{"formula": "amorphous In2O3", "case": "Se on In's site, mean over sites", "xc": "hybrid DFT (HSE06)", "remark": "this method failed its lab check; a learned potential made the glass; often metastable", "(+/0) CTL above the VBM [eV]": 3.13, "(+/0) CTL below the CBM [eV]": -1.02}
{"formula": "(pentafluorophenyl)silver(I)", "sg": "Cmcm", "case": "point defect H_i", "xc": "hybrid DFT (HSE06)", "(+/0) CTL above the VBM [eV]": 0.22, "(+/0) CTL below the CBM [eV]": 3.77, "(0/-) CTL above the VBM [eV]": 2.61, "(0/-) CTL below the CBM [eV]": 1.38}
{"formula": "kesterite-type copper magnesium tin selenide", "case": "point defect v_Cu, Wyckoff position 2c at (0, 0.5, 0.25)", "xc": "r²SCAN with HSE06 band edges", "(0/-) CTL above the VBM [eV]": 0.05, "(0/-) CTL below the CBM [eV]": 0.92}
{"formula": "CaAu2O4", "sg": "I4_1/a", "case": "point defect La_Ca", "xc": "hybrid DFT (HSE06)", "remark": "further charges may be stable", "(+/0) CTL above the VBM [eV]": 3.03, "(+/0) CTL below the CBM [eV]": 0.32}
{"formula": "rutile germanium(IV) oxide", "sg": "P4_2/mnm", "case": "(Si_Ge + v_Ge) complex", "xc": "DFT (r2SCAN)", "remark": "Si_Ge–v_Ge(+2) can rearrange into a lower defect; the host may rearrange around Si_Ge–v_Ge(0); Si_Ge–v_Ge can rearrange into a lower defect", "(2+/0) CTL above the VBM [eV]": -0.48}
{"formula": "potassium beryllium phosphate", "sg": "Pna2_1", "case": "point defect v_O, 4a (0.01, 0.59, 0.01)", "xc": "r²SCAN with HSE06 band edges", "remark": "further charges may be stable; From another starting structure this defect rearranged the whole cell, so a lower form exists, its energies are upper limits, and its levels may be wrong", "(2+/+) CTL above the VBM [eV]": 1.74, "(2+/+) CTL below the CBM [eV]": 5.46, "(+/0) CTL above the VBM [eV]": 2.83, "(+/0) CTL below the CBM [eV]": 4.38}
{"formula": "ZnGaAsS", "sg": "R3m", "case": "Al on Zn's site", "xc": "r²SCAN with HSE06 band edges", "(+/0) CTL above the VBM [eV]": 1.90, "(+/0) CTL below the CBM [eV]": 0.02}
{"formula": "YWB4", "sg": "Pbam", "case": "point defect C_B, Wyckoff site 4h, x = 0.13, y = 0.97, z = 0.5", "xc": "hybrid DFT (HSE06)", "(+/0) CTL above the VBM [eV]": 0.42, "(+/0) CTL below the CBM [eV]": 0.00}
{"formula": "perovskite calcium zirconium sulfide", "sg": "Pnma", "case": "point defect La_Ca", "xc": "hybrid DFT (HSE06)", "(+/0) CTL above the VBM [eV]": 2.03, "(+/0) CTL below the CBM [eV]": 0.00}
{"formula": "monoclinic HfO2", "sg": "P21/c", "case": "F on O's site next to a vacancy of Hf", "xc": "DFT (r2SCAN)", "remark": "the host may rearrange around F_O–v_Hf(+1); the host may rearrange around F_O–v_Hf(0)", "(+/0) CTL above the VBM [eV]": 0.43}
{"formula": "SrLaMgTaO6", "sg": "Pc", "case": "point defect v_Mg", "xc": "hybrid DFT (HSE06)", "(4+/3+) CTL above the VBM [eV]": 0.58, "(4+/3+) CTL below the CBM [eV]": 5.22, "(3+/2+) CTL above the VBM [eV]": 0.94, "(3+/2+) CTL below the CBM [eV]": 4.86, "(2+/2-) CTL above the VBM [eV]": 1.28, "(2+/2-) CTL below the CBM [eV]": 4.52}
{"formula": "boron nitride", "sg": "F-43m", "case": "point defect Mg_B", "xc": "PBE0", "(+/0) CTL above the VBM [eV]": 0.39, "(0/-) CTL above the VBM [eV]": 0.96}
{"formula": "amorphous Sc2O3", "case": "C on O's site, mean over sites", "xc": "hybrid DFT (HSE06)", "remark": "this method failed its lab check; a learned potential made the glass", "(2+/+) CTL above the VBM [eV]": 3.09, "(2+/+) CTL below the CBM [eV]": 2.40, "(+/0) CTL above the VBM [eV]": 3.30, "(+/0) CTL below the CBM [eV]": 2.18, "(-/2-) CTL above the VBM [eV]": 3.28, "(-/2-) CTL below the CBM [eV]": 2.20}
{"formula": "anatase titanium(IV) oxide", "sg": "I4_1/amd", "case": "(Y_Ti + Y_Ti) complex", "xc": "hybrid DFT (HSE06)", "remark": "the host may rearrange around Y_Ti–Y_Ti(+2); the host may rearrange around Y_Ti–Y_Ti(+1)", "(2+/+) CTL above the VBM [eV]": 0.66, "(2+/+) CTL below the CBM [eV]": 2.99}
{"formula": "Na4MgTeO6", "sg": "C2", "case": "point defect Li_Mg", "xc": "DD-RSH-CAM", "remark": "further charges may be stable", "(0/-) CTL above the VBM [eV]": 2.86, "(0/-) CTL below the CBM [eV]": 4.13}
{"formula": "Ba2Si", "sg": "Pnma", "case": "C on Si's site", "xc": "r²SCAN with HSE06 band edges", "remark": "further charges may be stable", "(2+/+) CTL above the VBM [eV]": 0.13, "(2+/+) CTL below the CBM [eV]": 0.18}
{"formula": "Al2SiTe", "sg": "I-42d", "case": "N on Si's site", "xc": "r²SCAN+rVV10 with HSE06 band edges", "remark": "further charges may be stable", "(+/-) CTL above the VBM [eV]": 1.28, "(+/-) CTL below the CBM [eV]": 0.30}
{"formula": "2H-carborundum", "sg": "P6_3mc", "case": "point defect Co_Si", "xc": "hybrid DFT (HSE06)", "(+/0) CTL above the VBM [eV]": 0.82, "(+/0) CTL below the CBM [eV]": 2.34, "(0/-) CTL above the VBM [eV]": 1.19, "(0/-) CTL below the CBM [eV]": 1.97, "(-/2-) CTL above the VBM [eV]": 1.66, "(-/2-) CTL below the CBM [eV]": 1.50}
{"formula": "magnesium selenate", "sg": "Pnma", "case": "point defect O_i", "xc": "DD-RSH-CAM", "(2+/+) CTL above the VBM [eV]": 2.39, "(2+/+) CTL below the CBM [eV]": 6.05, "(+/0) CTL above the VBM [eV]": 3.10, "(+/0) CTL below the CBM [eV]": 5.34, "(0/2-) CTL above the VBM [eV]": 5.71, "(0/2-) CTL below the CBM [eV]": 2.73}
{"formula": "CaF2", "sg": "Fm-3m", "case": "O on F's site next to a vacancy of F", "xc": "hybrid DFT (HSE06)", "(+/0) CTL above the VBM [eV]": 3.71, "(+/0) CTL below the CBM [eV]": 5.74, "(0/-) CTL above the VBM [eV]": 8.27, "(0/-) CTL below the CBM [eV]": 1.19, "(-/2-) CTL above the VBM [eV]": 9.20, "(-/2-) CTL below the CBM [eV]": 0.25}
{"formula": "Cd3BeS4", "sg": "P-43m", "case": "point defect v_S", "xc": "hybrid DFT (HSE06)", "(2+/0) CTL above the VBM [eV]": 1.26, "(2+/0) CTL below the CBM [eV]": 1.50}
{"formula": "dibarium titanate", "sg": "P2_1/c", "case": "point defect K_Ba, at (0.31, 0.16, 0.07) on a 4e lattice site", "xc": "hybrid DFT (HSE06)", "remark": "further charges may be stable", "(+/-) CTL above the VBM [eV]": 1.04, "(+/-) CTL below the CBM [eV]": 4.72}
{"formula": "Ba2Mg3F10", "sg": "C2/m", "case": "point defect S_F, lattice site 4i, frac. coords [0.37, 0, 0.26]", "xc": "r²SCAN with HSE06 band edges", "remark": "further charges may be stable", "(0/-) CTL above the VBM [eV]": 4.64, "(0/-) CTL below the CBM [eV]": 4.84}
{"formula": "BaAl(BO3)F2", "sg": "P-62c", "case": "Eu on Ba's site", "xc": "hybrid DFT (HSE06)", "(+/0) CTL above the VBM [eV]": 2.62, "(+/0) CTL below the CBM [eV]": 5.68}
{"formula": "HfSnSi2O7", "sg": "C2", "case": "Hf vacancy", "xc": "r²SCAN with HSE06 band edges", "remark": "further charges may be stable", "(0/3-) CTL above the VBM [eV]": 1.67, "(0/3-) CTL below the CBM [eV]": 2.49, "(3-/4-) CTL above the VBM [eV]": 2.49, "(3-/4-) CTL below the CBM [eV]": 1.67}
{"formula": "chalcopyrite copper aluminium ditelluride", "case": "point defect Al_Cu", "xc": "r²SCAN+rVV10 with HSE06 band edges", "remark": "further charges may be stable", "(2+/0) CTL above the VBM [eV]": 1.11, "(2+/0) CTL below the CBM [eV]": 1.15, "(0/4-) CTL above the VBM [eV]": 2.22, "(0/4-) CTL below the CBM [eV]": 0.04}
{"formula": "Pb3ZrTi2O9", "sg": "Pmm2", "case": "point defect Al_Ti", "xc": "hybrid DFT (HSE06)", "remark": "further charges may be stable", "(+/-) CTL above the VBM [eV]": 0.17, "(+/-) CTL below the CBM [eV]": 3.22}
{"formula": "Nd(IO3)3", "sg": "P21/c", "case": "Nd vacancy", "xc": "r²SCAN with HSE06 band edges", "remark": "further charges may be stable; 4f levels left out", "(+/3-) CTL above the VBM [eV]": 1.94, "(+/3-) CTL below the CBM [eV]": 2.97}
{"formula": "PZT 20/80", "sg": "Cmm2", "case": "point defect Al_Zr", "xc": "hybrid DFT (HSE06)", "remark": "further charges may be stable", "(0/-) CTL above the VBM [eV]": 0.01, "(0/-) CTL below the CBM [eV]": 3.19}
{"formula": "2H-MoS2", "sg": "P63/mmc", "case": "F on S's site", "xc": "DD-RSH-CAM", "(+/0) CTL above the VBM [eV]": 0.50, "(+/0) CTL below the CBM [eV]": 0.97, "(0/-) CTL above the VBM [eV]": 1.39, "(0/-) CTL below the CBM [eV]": 0.08}
{"formula": "α-Al2O3", "sg": "R-3c", "case": "C on O's site next to interstitial Cu", "xc": "hybrid DFT (HSE06)", "remark": "C_O–Cu_i(+5) can rearrange into a lower defect; C_O–Cu_i(+5) may not be converged; C_O–Cu_i(+4) may not be converged; the host may rearrange around C_O–Cu_i(+5); a level of C_O–Cu_i may be missing", "(5+/4+) CTL above the VBM [eV]": 1.14, "(5+/4+) CTL below the CBM [eV]": 6.96}
{"formula": "BaZrN2", "sg": "P4/nmm", "case": "point defect v_Zr", "xc": "r²SCAN with HSE06 band edges", "(3-/4-) CTL above the VBM [eV]": 1.66, "(3-/4-) CTL below the CBM [eV]": 0.41}